First-principles data

rhombohedral Ni2Se3 (space group R-3c) by r2SCAN meta-GGA → average volume per atom 17.4 A^3/atom
monoclinic N4RbTcTh (space group P2_1/m) by r²SCAN + spin-orbit coupling → valence-band spin splitting 0.00 meV, valence-band spin-splitting coefficient α 0.00 eV Å, spin splitting ΔCB 0.00 meV, spin-splitting coefficient αCB 0.00 eV Å